{"formula": "magnesium sulphate(100) surface", "sg": "No. 82", "case": "13.1 Å film", "xc": "PBEsol", "theoretical E_gap [eV]": 4.92}
{"formula": "copper cadmium germanium sulfide", "sg": "No. 121", "xc": "r2SCAN", "peak electromechanical coupling k² of the shear thickness mode [%]": 1.8, "maximum e31,f [C m⁻²]": 0.27, "largest piezoelectric energy harvesting (PEH) figure of merit [GPa]": 0.75}